Simulation summary

r2SCAN+U run on Li₄CuOsO₆ (C2, no. 5) finished: distance to the convex hull = 28 meV atom⁻¹, crystal density = 5.78 g/cc, ΔHf (incl. SOC) = -1.702 eV atom⁻¹
r2SCAN run on ScAlSiO₅ (P1̄, no. 2) finished: computed band gap Eg = 4.9 eV
r2SCAN run on V₂CP MAX phase finished: bulk resistivity at room temperature = 19 μΩ·cm
r2SCAN run on BaCu₂ (P6/mmm, no. 191) finished: bulk modulus B = 43 GPa